First-principles data

crystal & space group & case & method & remark & result \\
\hline
CaZn3V4O12 & P-1 & - & r²SCAN+U & - & mean Bader charge on calcium atoms 1.61 e; mean Bader charge on zinc atoms 1.38 e; mean Bader charge on vanadium atoms 2.22 e; mean Bader charge on oxygen atoms -1.22 e \\
Sn3Bi & Immm & - & r²SCAN+rVV10 & - & mean Bader charge on tin atoms 0.03 e; mean Bader charge on bismuth atoms -0.09 e \\
Fr2NpS3 & C2/c & - & r²SCAN+rVV10 & - & hole effective mass along [001] 0.97 mₑ \\
FeSbO2Br & P2_1 & - & r²SCAN+U+rVV10 & - & magnetization M 0.0 μB/atom \\
AuAlS2 & Cmme & - & r²SCAN+rVV10 shifted to the HSE06 gap & - & refractive index n (λ → ∞) 2.40; ε_inf 5.74; refractive index at 589 nm 2.53; long-wavelength refractive-index anisotropy 0.438; Δn at 589 nm 0.490; reciprocal dispersive power 14 \\
PbBPO5 & P3_221 & - & r²SCAN & - & calculated E_g 5.0 eV \\
Sr3YFeN4 & P21/m & - & r²SCAN & - & volume 18 Å3/atom \\
Mg5In & Amm2 & - & HSE03 & - & N(E) within ~0.2 eV of E_F 0.396 states/eV per atom \\
Sr3AuPO2 & Pmma & - & r²SCAN & - & E_f -2.0 eV per atom \\
MgCd3Hg2Te6 & P3m1 & - & r²SCAN & without LO-TO splitting & top zone-centre optical mode 260 cm⁻¹ \\
Hg3Zn2Te5 & I-4m2 & -1.2% axial strain in the [001] direction & BEEF-vdW & - & strain energy E_s 0.380 meV per atom; uniaxial stress σ (positive in tension) -0.283 GPa \\
FeRhPt & P4/nmm & - & r²SCAN & doubtful: it includes the strain energy of another functional's geometry & E_f -0.1 eV per atom \\